DFT results

crystal  space group  theory  remark  result
CoPt  P4/nmm, #129  DFT-HSE06  doubtful: the run may have ended in a false, metastable or unconverged electronic or spin state  total spin moment 2.55 μB per formula unit
Sc4P  Pbcm  DFT-r2SCAN  -  net moment per formula unit 0.91 μB
MgTl2CrF7  Ima2, #46  PBE+U  another spin order may be lower  total spin moment 3.00 μB per formula unit
UFe4Al8  I4/mmm, #139  DFT-r2SCAN  doubtful: the cell isn't fully relaxed  magnetic moment per formula unit 4.48 μB
Sr2MnO4  I4/mmm, #139  DFT-r2SCAN  -  magnetic moment per formula unit 0.00 μB
Tm2ZrNi2  P-1  DFT-r2SCAN  4f moments left out  total magnetic moment 0.00 μB per formula unit
K2PdTe2  Immm, #71  r2SCAN+rVV10  -  net magnetic moment 0.00 μB/formula unit
tellurium dioxide  P21/c, #14  r2SCAN+rVV10  -  magnetic moment 0.00 μB per formula unit
Al7As3S6  F222, #22  r2SCAN+rVV10  -  total magnetic moment 0.00 μB/formula unit
Fe3Co5  P-4m2, #115  r2SCAN+rVV10  -  net moment per formula unit 17.9 μB
RaTe2  C2/c, #15  DFT-r2SCAN  -  total magnetic moment 0.00 μB per formula unit
La11Se8S8  P-4, #81  DFT-r2SCAN  -  magnetic moment 0.00 μB/formula unit
VMo2C2  Cmcm  DFT-r2SCAN  -  total magnetic moment 0.00 μB/formula unit
FeNi3  R-3m, #166  DFT-r2SCAN  -  magnetic moment per formula unit 4.9 μB
YInW2N6  I41/a  DFT-r2SCAN  -  total magnetic moment per formula unit 0.00 μB
spinel FeCr2S4  Fd-3m  DFT-PBE  -  total spin moment 2.00 μB/formula unit
Co16GeSi15  Fm-3m  DFT-r2SCAN  -  magnetic moment per formula unit 14.88 μB
cubic potassium hexachlorostannate  -  r2SCAN+rVV10  -  total magnetic moment 0.00 μB/formula unit
Mn3Sn  P63/mmc, #194  DFT-PBEsol  other calculations of this phase find no net moment  magnetic moment 5.00 μB/formula unit
Fe6CoPt2Ru  P4mm, #99  DFT-PBEsol  another spin order may be lower  magnetic moment per formula unit 17.03 μB
Ni48Ag13Ge18  P-3, #147  DFT-r2SCAN  the magnetic order is undecided  total spin moment per formula unit 1.79 μB
LaVCuGe  Pnma, #62  DFT-PBE  another spin order may be lower  net moment per formula unit 2.76 μB
Li2Ag4CoO4  P42/nmc, #137  DFT-r2SCAN  another spin order may be lower  total spin moment 3.17 μB per formula unit
Ra3SnSi3Se  Pnma, #62  r2SCAN+rVV10  -  net magnetic moment 0.00 μB per formula unit
Eu2Zn7Al  P-4m2, #115  PBEsol+SOC  another spin order may be lower  magnetic moment 13.66 μB/formula unit
CrTiF6  P-1, #2  r2SCAN+U  -  magnetic moment 0.00 μB per formula unit
copper(II) sulfide  Fm-3m, #225  DFT-PBE  -  total magnetic moment 0.00 μB/formula unit
Na2Fe3O6  P-1, #2  r2SCAN+U+rVV10  -  net moment 0.00 μB/formula unit
NaTlBa2Te4  I-42m, #121  DFT-r2SCAN  -  total spin moment 0.00 μB/formula unit
Ti3Zn7  C2/m, #12  DFT-r2SCAN  -  magnetic moment 0.35 μB/formula unit
MoFeRhPt  I-4m2  DFT-r2SCAN  -  net magnetic moment 2.49 μB per formula unit
Cs3CuCrO4  Amm2, #38  PBE+U  another spin order may be lower  magnetic moment 3.00 μB per formula unit